Pt3In2 [P63/mmc] by DFT-r2SCAN (remark: without LO-TO splitting) => highest zone-center phonon frequency 218 cm⁻¹